Calculated properties

When CaV4CoInSi [Pmm2] is calculated with r2SCAN (remark: the magnetic order is undecided), the net moment per formula unit is 1.08 μB.
We ran r²SCAN+D4 on Bi2GeSe4 [Cm] and found that its net moment per formula unit is 0.00 μB.
We ran r2SCAN on BaSmNi2O6 [P4/mmm] (remark: 4f moments left out) and found that its net moment per formula unit is 1.0 μB.
When VCu3 [Pm-3m] is calculated with PBEsol (remark: another spin order may be lower), the net moment per formula unit is 2.95 μB.
We ran HSE06 on TlCu2SbS4 [P3_121] and found that its net moment per formula unit is 0.00 μB.
When tetradymite-type Hf2PTe2 [R-3m] is calculated with r²SCAN+rVV10, the net moment per formula unit is 0.00 μB.
When moly disulfide (MoS2) [R-3m] is calculated with r²SCAN+rVV10, the net moment per formula unit is 0.00 μB.
When trisodium orthoborate (Na3BO3) [Cmcm] is calculated with r2SCAN, the net moment per formula unit is 0.00 μB.
We ran PBEsol on AgGaSiO4 [R3c] and found that its net moment per formula unit is 0.00 μB.
When BaZn2(PO4)2 [P2_1/c] is calculated with HSE06, the net moment per formula unit is 0.00 μB.
We ran r²SCAN+rVV10 on CuV2F12 [P-1] and found that its net moment per formula unit is 1.00 μB.
When Zr3Au2Al [Fd-3m] is calculated with r2SCAN, the net moment per formula unit is 0.00 μB.